Simulation summary

rhombohedral Ho2Sc [R-3m, rhombohedral]; r2SCAN; ρ 7.08 g cm⁻³; DOS at the Fermi level 0.79 per eV per atom
tetragonal ordered Ta0.5Nb0.5MnCo2 [P4/mmm, tetragonal]; r2SCAN; ρ 9.73 g cm⁻³; formation energy with respect to competing phases 0 meV/atom; atomisation energy per atom 5.23 eV per atom; DOS at the Fermi level 0.49 per eV per atom